compound, symmetry, theory, result
HfNbO4, "P21/c, No. 14", DFT-r2SCAN, stiffness matrix element C44 127 GPa; stiffness matrix element C55 70.1 GPa; stiffness matrix element C66 173 GPa; stiffness matrix element C15 26.2 GPa; stiffness matrix element C25 -12.0 GPa; stiffness matrix element C35 4.9 GPa
Ru3Rh13, "Amm2, No. 38", DFT-r2SCAN, closest Ru–Ru contact distance 2.64 Å; closest Rh–Rh contact distance 2.66 Å; Ru–Rh nearest-neighbor distance 2.66 Å